We ran r²SCAN+U on Ba₂NpCmO₆ in No. 12 and found that its mean Bader charge (Ba) is 1.57 e, its mean Bader charge (Np) is 2.63 e, its mean Bader charge (Cm) is 2.09 e and its mean Bader charge (O) is -1.31 e. When SnZr₂Sb₃ in No. 115 is calculated with DFT-r2SCAN, the electrons per atom (filled shells, Zr 4d) is 3.2, the band centre from the Fermi level (filled shells, Zr 4d) is -2.12 eV, the electrons per atom (filled shells, Sn 5s) is 1.4, the band centre from the Fermi level (filled shells, Sn 5s) is -7.75 eV, the electrons per atom (filled shells, Sn 5p) is 2.7 and the electrons per atom (filled shells, Sb 5s) is 1.6. When Nb₂Hf₂Te in No. 129 is calculated with r²SCAN+rVV10, the bulk modulus is 66 GPa. We ran DFT-r2SCAN on melilite-type MgSr₂Si₂O₇ (remark: signs depend on the cell's orientation) and found that its piezoelectric strain coefficient (d14) is 1.1 pC/N and its piezoelectric strain coefficient (d36) is -2.6 pC/N. When ScY₂Li₃Se₆ in No. 12 is calculated with r²SCAN shifted to the HSE06 gap, the calculated onset above band gap is 0.93 eV, the onset of direct absorption at 10 per μm is 3.37 eV, the direct absorption at 589 nm is 0.00 per μm and the efficiency of an ideal solar cell 0.5 μm thick by direct absorption is 2.1 %. When a substitutionally disordered alloy of Pb₀.₂₅Cd₀.₇₅S in No. 186 is calculated with DFT-HSE06 (remark: The cell didn't keep the structure that is given, since its atoms moved up to 1.5 Å from their sites, so its values are those of a distorted form), the calculated band gap is 2.12 eV. We ran DFT-r2SCAN on a Zr dopant on an Al site in AlN and found that its transition level above valence band (+1/0) is 4.07 eV and its transition level above valence band (0/-1) is 4.66 eV. When NaLiTl2Cl8 in I-4 is calculated with r²SCAN+rVV10, the mean Bader basin volume (Na) is 9.5 Å³, the mean Bader basin volume (Li) is 4.3 Å³, the mean Bader basin volume (Tl) is 19.7 Å³ and the mean Bader basin volume (Cl) is 31.0 Å³. We ran DFT-HSE06 on Tl2Ce2MnSe6 in C2/m and found that its calculated band gap is 1.14 eV. We ran r²SCAN+rVV10 with HSE06 band edges on a Li dopant on a Pb site in PbNa₂I₄ in No. 65 (remark: further charges may be stable) and found that its unpaired electrons (charge 0) is 1 and its unpaired electrons (charge -1) is 0.00. When Ni₆SrP₂ in No. 65 is calculated with DFT-r2SCAN, the states at the Fermi level per eV per atom of its element (Sr 4d) is 0.21, the states at the Fermi level per eV per atom of its element (Ni 3d) is 0.73 and the states at the Fermi level per eV per atom of its element (P 3p) is 0.37. When Sn₂In₇ in No. 162 (+1.6% biaxial strain in the (11-20) plane, other dimensions held) is calculated with DFT-PBEsol, the lowest optical phonon at the zone centre (negative if imaginary) is 29.59 cm⁻¹.